Simulation summary

We ran r2SCAN on SmAsO4 (space group I4_1/a) and found that its dimensionless Fröhlich coupling strength for electrons is 2.03, its polaron binding energy for electrons is 124 meV, its polaron-renormalized electron effective mass is 0.70 m_e, its hole–LO-phonon Fröhlich coupling αh is 5.84 and its average longitudinal optical (LO) phonon energy is 59 meV.
When Ti2Co2Pt2ZnAl (space group P-4m2) is calculated with r2SCAN, the magnetization M is 0.00 μB/atom.
When amorphous Ta51Ni49 (at.%) is calculated with r2SCAN (remark: a learned potential made the glass; not converged), the Seebeck coefficient at 300 K is 0.6 μV/K.
We ran r2SCAN on Sc3Mg2Pd4 (space group P-3m1) and found that its Sc–Pd nearest-neighbor distance is 2.70 Å and its Mg–Pd nearest-neighbor distance is 2.74 Å.
We ran r2SCAN on Sr2Pt4GaSb3 (space group P-4m2) and found that its real part ε1 of the complex permittivity for 633 nm light is -4.2 and its absorptive part ε2 of the complex permittivity for 633 nm light is 12.
We ran HSE06 on Ta2W2Co (space group I4/mmm) (remark: not the ground state) and found that its compression modulus is 249 GPa.
When the mullite-type Bi2Ga4O9 (100) surface (Bi termination above GaO, from the bulk band edges) is calculated with HSE06, the surface electron affinity (EA) is 1.74 eV.
When La4SnSbN (space group Cmcm) is calculated with r2SCAN+rVV10, the Sn-site Vzz is -3.04 ×10²¹ V/m², the Sn quadrupolar asymmetry parameter ηQ is 0.94, the Sb-site Vzz is 4.95 ×10²¹ V/m², the Sb quadrupolar asymmetry parameter ηQ is 0.59, the absolute value of the nuclear quadrupole coupling constant of antimony is 65.0 MHz and the frequency of the uppermost Sb NQR line is 18.4 MHz.
When Ti2ZrS3Se3 (space group P3m1) (at 2 GPa) is calculated with r2SCAN+D3(BJ), the frequency of the lowest Γ-point optical mode (negative values denote imaginary frequencies) is 31.55 cm⁻¹.
We ran r2SCAN on the amorphous HfO2/ZnZr interface (remark: a learned potential made the glass) and found that its separated-electrode WF is 3.396 eV and its work of adhesion Wad for rigid separation is 2.840 J/m².
When Ba2CaZn3Ge4 (space group P-4m2) is calculated with r2SCAN, the free-carrier plasma frequency is 3.81 eV, the Fermi velocity vF (rms) is 6.22 ×10⁵ m/s, the ρ0 × λ is 25.6 ×10⁻¹⁶ Ω m², the minimum unscreened plasma frequency is 1.02 eV, the largest principal value of ωp is 4.61 eV and the best-axis ρλ is 17.8 ×10⁻¹⁶ Ω m².
We ran r2SCAN on KLiPO3F·H2O (space group P21/c) and found that its rms atomic displacement of potassium per Cartesian direction at 0 K is 0.064 Å, its rms atomic displacement of lithium per Cartesian direction at 0 K is 0.082 Å, its rms atomic displacement of hydrogen per Cartesian direction at 0 K is 0.137 Å, its rms atomic displacement of phosphorus per Cartesian direction at 0 K is 0.048 Å, its rms atomic displacement of oxygen per Cartesian direction at 0 K is 0.070 Å and its rms atomic displacement of fluorine per Cartesian direction at 0 K is 0.073 Å.
We ran r2SCAN on Ba4PdO6 (space group R-3c) (at T = 600 K) and found that its lattice thermal conductivity along the a axis is 1.5 W/m-K, its lattice thermal conductivity along [010] is 1.5 W/m-K and its lattice part of the thermal conductivity along c is 1.8 W/m-K.
We ran r2SCAN on ZrCuGa (space group Imm2) and found that its average Bader charge of Zr is 1.49 e, its average Bader charge of Cu is -0.77 e and its average Bader charge of Ga is -0.72 e.
When Cu2CdSiSe2Te2 (space group C2) is calculated with r2SCAN, the atomic volume is 25.1 A^3/atom.
We ran r2SCAN on Sc5Mg4Co2 (space group Pbam) and found that its Sc 3d contribution to N(EF) in states per eV per Sc atom is 1.03 and its Co 3d contribution to N(EF) in states per eV per Co atom is 0.45.